Simulation summary

According to r2SCAN, CaAl2Se4 (I-4) has a volume of the conventional unit cell (Z = 2) of 374.1 Å³ and a volume per atom of 26.72 Å³.